{"compound": "TaLuO₄", "space_group": "#115", "method": "SevenNet-0 (machine-learned potential)", "volume of the conventional unit cell (6 atoms) [Å³]": 66.93}
{"compound": "CuIrMo₂", "space_group": "#99", "method": "DFT (PBEsol)", "volume of the conventional unit cell [Å³]": 56.64, "number of atoms in the cell": 4, "volume per atom [Å³]": 14.16}
{"compound": "Zn₅Ni₂Sr₂F₁₈", "space_group": "#2", "method": "PBE+U", "volume of the conventional unit cell (Z = 1) [Å³]": 346.4}
{"compound": "Li4Cu3AcF12", "space_group": "Im-3", "method": "r2SCAN meta-GGA", "volume of the conventional unit cell [Å³]": 422.8, "number of formula units Z": 2}
{"compound": "AgGe₂As₃", "space_group": "#9", "method": "DFT (PBEsol)", "volume of the conventional unit cell [Å³]": 569.2, "number of atoms in the cell": 24, "volume per atom [Å³]": 23.72}
{"compound": "Ba3Hf2SnO9", "space_group": "P-3m1", "method": "r2SCAN meta-GGA", "volume of the conventional unit cell [Å³]": 216.0, "number of atoms in the cell": 15}
{"compound": "CaY2O4", "space_group": "Fd-3m", "method": "r²SCANh", "volume of the conventional unit cell (56 atoms) [Å³]": 881.4}
{"compound": "AuCu₂", "space_group": "#63", "method": "r2SCAN meta-GGA", "volume of the conventional unit cell (12 atoms) [Å³]": 162.7}
{"compound": "Ba3W2O9", "space_group": "R-3c", "method": "PET-OMAD-S (machine-learned potential)", "volume of the conventional unit cell (hexagonal axes) [Å³]": 1226, "number of atoms in the cell": 84}
{"compound": "CrTe", "space_group": "I-4m2", "method": "optB86b-vdW", "remark": "not the ground state", "volume of the conventional unit cell (Z = 2) [Å³]": 103.4}
{"compound": "Ti₃TaSi₄", "space_group": "#47", "method": "DFT (PBE)", "volume of the conventional unit cell [Å³]": 119.9, "number of atoms in the cell": 8, "volume per atom [Å³]": 14.99}
{"compound": "ordered Mg₀.₈Cd₀.₂S", "space_group": "#87", "method": "r2SCAN meta-GGA", "volume of the conventional unit cell (20 atoms) [Å³]": 364.4, "volume per atom [Å³]": 18.22}
{"compound": "CrCs₂O₄", "space_group": "#62", "method": "SCAN", "volume of the conventional unit cell (28 atoms) [Å³]": 588.8}
{"compound": "CdPd₆Pt", "space_group": "#123", "method": "DFT (PBEsol)", "volume of the conventional unit cell (Z = 1) [Å³]": 120.5, "volume per atom [Å³]": 15.07}
{"compound": "AlInCaSe₄", "space_group": "#82", "method": "r2SCAN meta-GGA", "volume of the conventional unit cell (14 atoms) [Å³]": 410.5}
{"compound": "PbCdSeTe", "space_group": "#129", "method": "MS-B86bl", "volume of the conventional unit cell [Å³]": 237.0, "number of formula units Z": 2}
{"compound": "Sn₂GeSi", "space_group": "#25", "method": "GFN1-xTB (tight binding)", "volume of the conventional unit cell [Å³]": 110.5, "number of formula units Z": 1}
{"compound": "Ag₂CoFe", "space_group": "#99", "method": "r2SCAN meta-GGA", "volume of the conventional unit cell (8 atoms) [Å³]": 115.4, "volume per atom [Å³]": 14.42}
{"compound": "Sn₂PbHgS₃Se", "space_group": "#6", "method": "r2SCAN meta-GGA", "volume of the conventional unit cell (Z = 1) [Å³]": 208.0}
{"compound": "Sn₂CaBaO₆", "space_group": "#44", "method": "MACE-MPA-0 (machine-learned potential)", "volume of the conventional unit cell [Å³]": 277.3, "number of atoms in the cell": 20, "volume per atom [Å³]": 13.87}
{"compound": "Na₆TePo₂", "space_group": "#71", "method": "DFT (PBEsol)", "volume of the conventional unit cell (Z = 2) [Å³]": 600.1}
{"compound": "Zn₂K₂Rb₂SiGe", "space_group": "#38", "method": "AM05", "volume of the conventional unit cell [Å³]": 516.3, "number of formula units Z": 2, "volume per atom [Å³]": 32.27}
{"compound": "1T-NiTe2", "space_group": "P-3m1", "method": "SevenNet-0 (machine-learned potential)", "volume of the conventional unit cell (Z = 1) [Å³]": 69.66}
{"compound": "GeSSe", "space_group": "#14", "method": "rev-vdW-DF2", "volume of the conventional unit cell (12 atoms) [Å³]": 307.9, "volume per atom [Å³]": 25.65}